Calculated properties

crystal, space group, case, method, remark, result
Hf₃NiPt₂Zn₃, #189, -, r2SCAN, -, C11 223 GPa; C12 131 GPa; C13 148 GPa; C33 175 GPa; C44 82.0 GPa
olivine-type LiScSiO₄, -, conduction-band electrons, HSE06 with spin–orbit coupling, -, peak thermoelectric power factor per relaxation time at 300 K for a thermopower magnitude of 100 μV/K or more 8.0 ×10¹⁰ W/(m K² s)
HfWB₂, #38, -, r2SCAN, -, real part of the relative permittivity at 633 nm 0.70; imaginary part of the dielectric function at 633 nm 24
Y₃IrPt₂In₂Sn, #38, -, r2SCAN, -, unscreened Drude plasma frequency ħω_p 3.56 eV; lowest principal unscreened plasma frequency 2.87 eV; lowest bulk plasmon energy 14.49 eV; solar-weighted absorptance of an optically thick sample 49 %; visible transmittance T_vis at a film thickness of 10 nm 26 %; hyperbolic spectral bandwidth Δ(ħω) 0.00 eV
Ta₄VMo₅, #123, -, r2SCAN, -, V-site Vzz -0.78 ×10²¹ V/m²; ηQ(V) 0.00; magnitude of the V quadrupole coupling constant 0.986 MHz; maximum vanadium nuclear quadrupole resonance (NQR) frequency 0.211 MHz
PbGa₂O₄, #40, -, r2SCAN, signs depend on the cell's orientation, piezoelectric coefficient d15 -9.3 pC/N; piezoelectric coefficient d24 -16.0 pC/N; piezoelectric coefficient d31 -4.1 pC/N; piezoelectric coefficient d32 -2.1 pC/N; piezoelectric coefficient d33 2.9 pC/N
Ca₄InSn₂, #166, -, r2SCAN, "metallic, and in good metals electrons carry most of the heat", "Pugh's ductility index (B/G) 1.59; speed of sound (longitudinal) 4.04 km/s; transverse speed of sound 2.36 km/s; average elastic wave velocity vm 2.62 km/s; Debye characteristic temperature 248 K; κL,min 0.49 W/m-K"
RbNaUCl₆, #163, -, r2SCAN+U, -, n(Rb 4p) per atom summed over filled states 6.0; occupied Rb 4p band centre relative to the VBM -9.58 eV; n(U 6d) per atom summed over filled states 2.1; n(U 5f) per atom summed over filled states 2.7; occupied U 5f band centre relative to the VBM -0.76 eV; n(Cl 3p) per atom summed over filled states 5.4